When Bi11SnF36 [C2] is calculated with r2SCAN0, the calculated band gap Eg is 2.84 eV.

When ordered GeSe0.8S0.2 [R3m] is calculated with HSE06, the calculated band gap Eg is 0.64 eV.